Formula & Space group & Functional & Colour parameter L* & CIELAB a* & b* (CIELAB color) & Chroma in the CIE L*a*b* colour space \\
\hline
Hf$_{4}$ZnC$_{2}$P & P$\bar{6}$m2 & r2SCAN meta-GGA & 67 & -5 & -4 & 7 \\
ScHfCu2Al4 & Amm2 & r2SCAN meta-GGA & 78 & 0.00 & 1 & 1 \\
Ca-Pt-Sn compound Ca$_{3}$Pt$_{2}$Sn$_{4}$ & C2/m & r2SCAN meta-GGA & 73 & 4 & -6 & 7 \\
hafnium cobalt boride (HfCo$_{2}$B$_{2}$) & I4/mmm & r2SCAN meta-GGA & 80 & 1 & 7 & 7 \\
Ni-Zn-Ga compound Ni$_{3}$Zn$_{2}$Ga & P4/mmm & r2SCAN meta-GGA & 78 & 1 & 17 & 17 \\
Ta-Nb-Zn compound TaNb$_{2}$Zn & P4mm & r2SCAN meta-GGA & 81 & 1 & 4 & 4 \\
palladium vanadium sulfide (PdVS$_{2}$) & R$\bar{3}$m & r2SCAN meta-GGA & 74 & -1 & 8 & 8 \\
V-Co-Ga compound VCo$_{6}$Ga & P4/mmm & r2SCAN meta-GGA & 84 & -1 & 6 & 6 \\
Y2Ni3PdAs4 & P-4m2 & r2SCAN meta-GGA & 76 & -2 & 1 & 2 \\
Ba-Sr-Au compound BaSr$_{2}$Au$_{4}$ & Immm & r2SCAN meta-GGA & 73 & -6 & 1 & 6 \\
Mo-Fe compound MoFe$_{3}$ & P4/mmm & r2SCAN meta-GGA & 80 & 0.00 & 2 & 2 \\
Mg-Pd compound Mg$_{3}$Pd & Pnma & r2SCAN meta-GGA & 93 & -1 & 3 & 3 \\
strontium bismuth fluoride (SrBi$_{2}$F$_{11}$) & Ibam & r2SCAN meta-GGA & 25 & -2 & -11 & 12 \\
tin telluride (SnTe$_{5}$) & P2/m & r2SCAN+rVV10 & 89 & -2 & -1 & 2 \\
Rh-Pt-Ag-In compound RhPtAgIn & F$\bar{4}$3m & r2SCAN meta-GGA & 78 & 0.00 & 1 & 1 \\
Ca-Hg compound Ca$_{2}$Hg & Pnma & r2SCAN meta-GGA & 85 & -1 & 0.00 & 1 \\